{"compound": "ZnMoO4", "space_group": "I-4", "method": "r²SCAN+U", "unit-cell volume [Å³]": 299.8, "number of atoms in the cell": 12}